DFT results

Crystal	Space group	Case	Functional	Computed band-gap energy [eV]
RbLuO₂	#166	-	an optimally tuned hybrid with spin-orbit coupling	5.97
CaBi₂Br₂	#166	-	HSE06	0.97
S3O8	Cm	-	r²SCAN+rVV10	5.34
SrNbB₄	#191	-	PBE	0.00
AlOCl	#59	-	HSE06	7.33
La₂RuOs₃	#166	-	PBEsol	0.00
Ba2ZrS4	I4/mmm	start: r²SCAN	GW (G₀W₀@r²SCAN)	1.78
BaPd3Pb2	P6mm	-	r2SCAN	0.00
Sr4Se3S	R-3m	-	HSE06	3.09
Al₇GaN₄P₄	#6	at 4 gigapascals	PBEsol	0.00
BaSrSnO₄	#129	-	HSE06	4.52
MgBe₂Se₃	#9	-	r²SCAN+rVV10	3.84
YAgTe2	P3m1	-	HSE06	1.72
LiCu2VO4	Pmn21	-	DD-r²SCANH with spin-orbit coupling	2.30
Mn₂CoGe₂	#187	-	r2SCAN	0.00
ScW3N6	P63/mcm	-	r2SCAN	0.00